C22H20N4O6 in P-1, #2 | r²SCAN+rVV10 | number of 2p electrons per carbon atom in filled states 2.7 | occupied C 2p band center relative to the valence band maximum -4.83 eV | number of 1s electrons per hydrogen atom in filled states 0.6 | occupied H 1s band center relative to the valence band maximum -5.60 eV | number of 2p electrons per oxygen atom in filled states 4.7 | occupied O 2p band center relative to the valence band maximum -3.05 eV
HfZr4Fe5 in P4/mmm | r2SCAN | K_0 129 GPa
Sc3SiSe2 in C2/c, (10-1) surface, ending in Sc over ScSiSe2 | r2SCAN | displacement of surface scandium atoms away from the middle of the slab -0.27 Å
RhSnS in P21/c, #14, at 600 K | r2SCAN | third-order anharmonic force in classically sampled thermal configurations as a percent of the harmonic force 22 | four-phonon percentage of the total scattering rate of heat-carrying phonons 5 | percentage of lattice thermal conductivity from wave-like tunnelling 2
ZrPt12Sn3 in P4/mmm | r2SCAN | N(E_F) including spin-orbit coupling 0.30 per eV per atom
Mg4TeSe3 in P-3m1, interstitial H | the study of a defect in HSE06 (with r²SCAN+rVV10's lattice and size correction) | donor level below the CBM (HSE06) 0.63 eV | acceptor transition level of the defect above the valence band maximum (HSE06) 1.09 eV | HSE06 depth of the defect's deepest level from the nearer band edge 0.63 eV | formation energy of interstitial H⁺ at the valence band maximum (HSE06, relative to H2 gas) 1.35 eV
TbMg(110) [Pm-3m]/YMg(110) [Pm-3m] | r²SCAN+rVV10 | work of interfacial separation 2.25 J/m^2 | shortest film–substrate distance 3.28 Å | contact potential difference Φ(TbMg) − Φ(YMg) -0.0586 eV
In16O17 in I-4m2, #119 | r2SCAN | volume 17 Å³/atom
Co4ZnGa5 in P4/mmm, #123 | r2SCAN | volume-normalised absorption cross-section of a small spherical particle in water over 400–700 nm 14 μm²/μm³ | volume-normalised absorption cross-section of a small spherical particle in water over 700–1350 nm 5.0 μm²/μm³
AgP3O8 (110) in C2/m, #12, 4.1 Å film | PBEsol | surface formation energy 0.3 J/m^2
Hf4Ir5Zn in P4/mmm | r2SCAN | partial DOS of Hf 5d states at E_F per eV and Hf atom 0.44 | partial DOS of Ir 5d states at E_F per eV and Ir atom 0.48 | partial DOS of Zn 3d states at E_F per eV and Zn atom 0.007
Hf(0001)/1L phosphorene junction | r²SCAN+rVV10 (remark: the sheet didn't stay whole) | work of adhesion W_adh for rigid separation 4.885 J/m^2 | monolayer–substrate separation 1.90 Å | work function Φ of the contact 4.514 eV | vacuum level (VL) shift due to the added sheet -0.060 eV
SrLa4P5 in Immm, #71 | r²SCAN+rVV10 | minimum La–P interatomic distance 2.95 Å | minimum Sr–P interatomic distance 3.03 Å
Fr3Bi, (110) film, about 10 Å thick | HSE06 (remark: doubtful) | DOS near E_F (about ±0.2 eV) 0.492 states/eV per atom
Ti4NbMn in C2/m, #12 | r2SCAN (remark: metallic, and in good metals electrons carry most of the heat) | bulk-to-shear modulus ratio 2.56 | longitudinal acoustic velocity 6.10 km s⁻¹ | transverse acoustic velocity 3.09 km s⁻¹ | average speed of sound 3.47 km s⁻¹ | T_D 410 K | κ_L,min 1.1 W/m-K
Cs3AmO2Cl4 in C2/c, #15 | r²SCAN+rVV10 | magnetization 0.15 T
NaCu4O(PO4)2Cl in P21/c, #14 | HSE06 | magnitude of the largest Cu magnetic moment within atomic spheres 0.78 μ_B | magnitude of the largest O magnetic moment within atomic spheres 0.17 μ_B
CoAl2TeO8 in Cmmm, #65 | SevenNet-l3i5 (machine-learned potential) | volume 10 Å³/atom
Ba3Y2Cu2PtO10 in C2/m, (11-1) surface, ending in O over BaCu | r2SCAN | displacement of surface oxygen atoms away from the middle of the slab -0.06 Å
KCuNpS3 in Cmcm, #63 | r2SCAN | K_0 36 GPa
Ca5PdIn4 in P4/mmm, #123 | r2SCAN | interband ε_2 at 0.5 eV 26 | interband ε_2 at 0.75 eV 16 | interband ε_2 at 1 eV 14 | interband ε_2 at 1.25 eV 15 | interband ε_2 at 1.5 eV 17 | interband ε_2 at 2 eV 8.4
HfO in P-62m, #189 | PBEsol | volume 12 Å³/atom
Sr2TcO4 in I4/mmm | r2SCAN | K_0 142 GPa
rutile MgF2 in P42/mnm, #136, F_i | HSE06 | (1+/0) thermodynamic transition level above the valence band edge 0.46 eV | (1+/0) thermodynamic transition level below the conduction band edge 9.01 eV | (0/1−) thermodynamic transition level above the valence band edge 3.05 eV | (0/1−) thermodynamic transition level below the conduction band edge 6.43 eV